Simulation summary

crystal  symmetry  case  theory  remark  result
B4Co5U2  Fmmm, no. 69  -  DFT-r2SCAN  -  density 11.16 g/cm³; energy above competing phases 39 meV/atom; cohesive energy 5.73 eV/atom; states at Fermi level 0.61 per eV per atom
β-O2Te  -  temperature: 300, bands: hse06, carriers: holes, doping: 19  AMSET (r²SCAN's bands fitted to HSE06's, with spin-orbit coupling)  -  mobility of holes at 300 K by AMSET 12 cm²/(V s); mobility of holes at 300 K by AMSET along the second-best axis 14 cm²/(V s); share of polar phonons in the pure crystal's scattering of holes at 300 K 97 %; rate at which polar phonons scatter holes in the pure crystal at 300 K 114.4 per ps; mobility with 10¹⁹ holes per cm³ at 300 K by AMSET 14 cm²/(V s); conductivity with 10¹⁹ holes per cm³ at 300 K by AMSET 22 S/cm
NbS2Se2W  P3m1, no. 156  4/4 SL  DFT-PBE  doubtful: it includes the strain energy of another functional's geometry  energy of formation -0.79 eV/atom
Cl6CuHoSn  R-3, no. 148  -  DFT-r2SCAN  -  energy of formation -1.65 eV/atom
K2MnO2  Ibam, no. 72  -  DFT-r2SCAN  -  largest atomic moment 3.79 μB; magnetisation 0.00 T; lead of parallel spins over the best other order -217 meV per magnetic atom
BeS2Zn  P-4m2, no. 115  under uniaxial strain of -3.6% in the [100] direction  DFT-PBEsol  -  lowest optical phonon at the zone centre (negative if imaginary) 138.5 cm⁻¹; mean lattice thermal conductivity at 300 K 31.57 W/(m K); lattice thermal conductivity across the c axis at 300 K 34.71 W/(m K); lattice thermal conductivity along the c axis at 300 K 25.31 W/(m K); mean lattice thermal conductivity at 300 K with a single isotope of each element 35.20 W/(m K)
CoPt3O4  C2/m  -  r²SCAN+U  -  density 12.17 g/cm³; energy above competing phases 77 meV/atom; states at Fermi level 0.10 per eV per atom
RhSc4  P2_1/c, no. 14  spin polarization neglected  DFT-PBE  -  energy of formation -0.41 eV/atom
GeMgN2  R-3m, no. 166  under uniaxial strain of +1.6% in the [0001] direction  DFT-PBEsol  -  shear modulus (Hill average) 146.3 GPa; Young's modulus (Hill average) 347.9 GPa; elastic constant C11 448.0 GPa; elastic constant C12 111.7 GPa; elastic constant C13 38.18 GPa
CsLi2N12Na  C2/m, no. 12  -  DFT-r2SCAN  -  net moment 0.00 μB/atom
Au3Mg  P6_3/mmc, no. 194  -  DFT-r2SCAN  -  net moment 0.00 μB/atom
rhombohedral Al4C3  -  -  a learned potential, on slabs that it relaxed and DFT didn't  -  mean surface energy of the equilibrium shape, from slabs that a learned potential relaxed and DFT didn't 1.61 J/m²; share of the equilibrium shape on its main form of face, from slabs that a learned potential relaxed and DFT didn't 60 %; flatness of the equilibrium shape, from slabs that a learned potential relaxed and DFT didn't 1.26; elongation of the equilibrium shape, from slabs that a learned potential relaxed and DFT didn't 1; sphericity of the equilibrium shape, from slabs that a learned potential relaxed and DFT didn't 0.84
AsBaCaLuO6  F-43m, no. 216  -  PW91  -  theoretical smallest direct gap 2.884 eV
BePTi  P6_3/mmc, no. 194  -  DFT-r2SCAN  -  net moment 0.00 μB/atom
B2SnZr2  P-6m2, no. 187  -  DFT-PBEsol  -  density 7.25 g/cm³; states at Fermi level 0.22 per eV per atom
Ni2HfO4  I41/a  -  DFT-r2SCAN  -  density 8.90 g/cm³; energy above competing phases 124 meV/atom; cohesive energy 6.03 eV/atom
GaInN2  P-4m2, no. 115  -  DFT-PBE  -  energy of formation -0.10 eV/atom
AgAs2NaS4  P1, no. 1  -  DFT-r2SCAN  -  energy of formation -0.42 eV/atom
CaH4Zn  Cmcm, no. 63  -  DFT-HSE06  -  theoretical band gap 4.11 eV
K2Se3Te  Pnma, no. 62  -  r²SCAN+rVV10  -  lowest optical vibration -32 cm⁻¹; highest vibration at Γ, with the longitudinal shift 255 cm⁻¹
Al3N2P  Amm2, no. 38  -  PBE+D3(BJ)+SOC  doubtful  hole mass (harmonic mean over directions) 0.477 m_e
α-AlLiO2  -  +3.38% shear deformation between [0001] and [1-100]  GW (G0W0@PBE)  -  theoretical band gap 9.23 eV
BiHf2KO6  R3, no. 146  -  r²SCAN+rVV10  -  density 8.39 g/cm³; energy above competing phases -2 meV/atom; cohesive energy 6.33 eV/atom
ScAsTe  P4/nmm  -  r²SCAN+rVV10  -  volume 22.0 Å³/atom